Q: What does r²SCAN give for SrPtP [P6̄m2, no. 187]?
A: The cell volume V (3 atoms) is 66.03 Å³.

Task: estimate the r²SCAN+rVV10 result for lanthanum oxytelluride [P3̄m1, no. 164].
Answer: unit cell volume 111.9 Å³, number of atoms in the cell 5 and volume per atom 22.38 Å³

Q: What does GGA-PBE give for Pb₂Mg₃S₄Se [Imm2, no. 44]?
A: The cell volume is 581.6 Å³ and the number of formula units Z is 2.

Q: What does r²SCAN+rVV10 give for PbBiTe [P3̄m1, no. 164]?
A: The cell volume (6 atoms) is 217.6 Å³.

Q: What does r²SCAN+rVV10 give for Tb₄Se₅ [I4/m, no. 87]?
A: The cell volume V is 467.5 Å³ and the number of formula units Z is 2.

Q: What does MACE-MPA-0 (machine-learned potential) give for Sc₄AsTe₄ [I4/m, no. 87]?
A: The cell volume (Z = 2) is 490.4 Å³.

Q: What does r²SCAN give for MnFeS₂ [P4̄m2, no. 115]?
A: The volume of the conventional unit cell (4 atoms) is 80.44 Å³.

Task: estimate the r²SCAN+rVV10 result for TaCoTe₅ [Cmcm, no. 63].
Answer: cell volume (28 atoms) 729.2 Å³

Task: estimate the PET-MAD-S 1.6 (machine-learned potential) result for Ag₂CuAlSe₄ [I4̄, no. 82].
Answer: unit cell volume 381.4 Å³ and number of atoms in the cell 16

Q: What does PET-OMat-S (machine-learned potential) give for Zn₄O₃S [I4̄2m, no. 121]?
A: The cell volume V (16 atoms) is 224.4 Å³.

Q: What does r²SCAN give for BaSrTi2O6 [Amm2]?
A: The unit-cell volume (20 atoms) is 249.2 Å³.

Q: What does r²SCAN+SOC give for RbTlTe₂ [P6₃/mmc, no. 194]?
A: The unit cell volume is 303.5 Å³, the number of atoms in the cell is 8 and the volume per atom is 37.94 Å³.

Q: What does MACE-MPA-0 (machine-learned potential) give for Fe3CoPd2 [P4/mmm]?
A: The cell volume is 79.62 Å³, the number of atoms in the cell is 6 and the volume per atom is 13.27 Å³.

Task: estimate the PET-OMAD-S (machine-learned potential) result for rutile (titania).
Answer: cell volume V (Z = 2) 61.89 Å³

Task: estimate the LDA result for TaWMoP₃ [Pm, no. 6].
Answer: cell volume V (6 atoms) 86.86 Å³

Q: What does WC give for In₃GaP₄ [P4̄3m, no. 215]?
A: The conventional cell volume is 195.7 Å³ and the number of formula units Z is 1.

Q: What does GGA-PBEsol give for cesium strontium bromide [Pnma, no. 62]?
A: The conventional cell volume (Z = 4) is 791.6 Å³.

Q: What does SevenNet-l3i5 (machine-learned potential) give for ScTiRuCo [P4mm, no. 99]?
A: The unit cell volume is 59.44 Å³ and the number of atoms in the cell is 4.

Task: estimate the r²SCAN+rVV10 result for Nd₅GaBi₃ [P6₃/mcm, no. 193].
Answer: unit cell volume 526.3 Å³ and number of formula units Z 2

Q: What does revPBE+D3 give for Heusler LiPd₂Ge [Fm3̄m, no. 225]?
A: The cell volume V is 209.0 Å³ and the number of atoms in the cell is 16.

Q: What does SevenNet-l3i5 (machine-learned potential) give for CrMoCN [P3m1, no. 156]?
A: The conventional cell volume (4 atoms) is 38.75 Å³ and the volume per atom is 9.688 Å³.

Task: estimate the r²SCAN result for chalcopyrite zinc tin phosphide.
Answer: conventional cell volume 361.6 Å³, number of atoms in the cell 16 and volume per atom 22.60 Å³

Q: What does LDA give for Ir₂CuNiAl₄ [C222, no. 21]?
A: The volume of the unit cell is 205.5 Å³, the number of atoms in the cell is 16 and the volume per atom is 12.85 Å³.

Q: What does r²SCAN give for CsSr2LaNi8P8 [P4/nmm]?
A: The unit cell volume is 707.2 Å³, the number of atoms in the cell is 40 and the volume per atom is 17.68 Å³.